Computed values

Crystal & Space group & Method & Result \\
\hline
trigonal Ta2ZrC3 & No. 164 & PET-OMAD-S (machine-learned potential) & unit cell volume 68.65 Å³; number of formula units Z 1 \\
cubic MnNiGeSn & No. 216 & PET-OMat-S (machine-learned potential) & cell volume V (16 atoms) 264.5 Å³ \\
orthorhombic Nb3TaC4 & No. 65 & DFT (PBEsol) & unit cell volume 176.0 Å³; number of formula units Z 2; volume per atom 11.00 Å³ \\
hexagonal Pt & No. 194 & DFT (PBEsol) & unit cell volume 60.23 Å³; number of atoms in the cell 4 \\